First-principles data

BaAu2GeSe2S2 (C2) was studied in r2SCAN+rVV10, where its electric field gradient Vzz at Ba equals -7.09 ×10²¹ V/m², its Ba quadrupolar asymmetry parameter ηQ equals 0.74, its modulus of the barium nuclear quadrupole coupling e²Qq/h equals 40.4 MHz, its max. NQR freq. (Ba) equals 22.0 MHz and its electric field gradient Vzz at Ge equals -1.18 ×10²¹ V/m².